First-principles data

r2SCAN+rVV10 predicts that NaRbCsAs (P6_3mc, no. 186) has an E above hull of 7 meV per atom, a cohesive energy (E_coh) of 1.93 eV/atom and a density ρ of 3.54 g/cm3. DFT (r2SCAN) predicts that BeGdKS3 (Cmcm, no. 63) has an E above hull of 69 meV per atom, a cohesive energy (E_coh) of 4.69 eV/atom and a density ρ of 3.48 g/cm3. When N2H9PO4 (P21/c) is measured, the density is 1.619 g/cm³ (listed as specific gravity). r2SCAN+rVV10 gives N2H9PO4 (P2_1/c, no. 14) an E above hull of 0.0 meV per atom, a cohesive energy (E_coh) of 3.94 eV/atom and a density ρ of 1.70 g/cm3. DFT (r2SCAN) predicts that tetragonal copper nitroprusside (CuFeN6OC5) has an E above hull of 553 meV per atom, a cohesive energy (E_coh) of 5.25 eV/atom and a density ρ of 1.69 g/cm3.